Formula  Space group  Functional  Remark  Result
La6TcBr10  P-1, No. 2  HSE06  -  calculated minimum direct band gap 0.93 eV
CsCrSnS4  Pm, No. 6  HSE06  -  calculated minimum direct band gap 2.38 eV; calculated band gap with SOC 1.99 eV
Ba2SiSe2S2  P2_1/m, No. 11  HSE06  -  calculated minimum direct band gap 3.42 eV; calculated band gap with SOC 3.37 eV
Sr2Fe(BO3)2  C2/m  HSE06  -  calculated minimum direct band gap 3.83 eV
LaTe2  Immm, No. 71  HSE06  -  calculated minimum direct band gap 0.82 eV; calculated band gap with SOC 0.34 eV; calculated lowest direct bandgap including spin-orbit interaction 0.61 eV
CdSb2O4  P4_2/mbc, No. 135  HSE06  -  calculated minimum direct band gap 3.73 eV
Si3B4O12  Fdd2, No. 43  HSE06  -  calculated minimum direct band gap 7.99 eV
C18H14FNO2  P-1  r²SCAN+rVV10  -  calculated minimum direct band gap 2.91 eV
Cs2CuHgCl6  I4/mmm, No. 139  HSE06  -  calculated minimum direct band gap 2.33 eV; calculated band gap with SOC 2.29 eV
Ho3CoO6  Cmc2_1, No. 36  HSE06  4f levels left out  calculated minimum direct band gap 3.29 eV
La2PtO5  C2/m, No. 12  r²SCAN  -  calculated minimum direct band gap 2.13 eV
Ba3FeNb2O9  C2/m, No. 12  HSE06  -  calculated minimum direct band gap 2.09 eV
KCd2AlTe4  I-42m, No. 121  r²SCAN+rVV10  -  calculated minimum direct band gap 0.64 eV
SrCd2Sb2  P-3m1, No. 164  HSE06  -  calculated minimum direct band gap 0.67 eV
HgCd4Se5  P3m1, No. 156  HSE06  -  calculated minimum direct band gap 0.94 eV
Th2NBr3  C2/m, No. 12  HSE06  -  calculated minimum direct band gap 0.85 eV; calculated band gap with SOC 0.74 eV
Sm2MgSnO6  P21/c  r²SCAN  4f levels left out  calculated minimum direct band gap 4.97 eV
GePo3O8  Ia-3, No. 206  HSE06  -  calculated minimum direct band gap 4.84 eV; calculated band gap with SOC 4.02 eV; mass density 8.81 g/cm³; decomposition energy ΔEd (compound minus competing phases) 47 meV atom⁻¹
1T-PtS2  P-3m1, No. 164  PBE0  it relaxed far from the starting structure  calculated minimum direct band gap 3.18 eV
HfRe2N6  C2/m, No. 12  HSE06  -  calculated minimum direct band gap 1.80 eV; calculated band gap with SOC 1.27 eV
Ag2ZnAlF7 weberite  -  GW (G0W0 from r²SCAN)  -  calculated minimum direct band gap 5.52 eV; quasi-particle pole strength at the valence band top 0.81; QP weight at the CBM 0.86; calculated band gap with SOC 5.40 eV; calculated lowest direct bandgap including spin-orbit interaction 5.45 eV
CsNp2Cl6  C2/m, No. 12  HSE06  -  calculated minimum direct band gap 1.42 eV
PbZnUO5  C2/c  r²SCAN  -  calculated minimum direct band gap 2.20 eV; calculated band gap with SOC 1.83 eV
PtHBr  Ama2, No. 40  HSE06  -  calculated minimum direct band gap 2.78 eV; calculated band gap with SOC 2.28 eV; calculated lowest direct bandgap including spin-orbit interaction 2.46 eV